Crystal; Symmetry; Theory; Result
CaMgPt; Pnma, orthorhombic; r2SCAN meta-GGA; "energy above hull 0.0 meV/atom; cohesive energy 4.03 eV/atom; states at Fermi level 0.34 per eV per atom; unenhanced Sommerfeld coefficient 2.37 mJ/(mol K²); density 6.64 g/cm³; formation energy with spin-orbit coupling -0.838 eV/atom"
Mg2RuAl; P4mm, tetragonal; r2SCAN meta-GGA; "energy above hull 87 meV/atom; cohesive energy 3.60 eV/atom; states at Fermi level 0.32 per eV per atom; unenhanced Sommerfeld coefficient 3.04 mJ/(mol K²); density 4.29 g/cm³"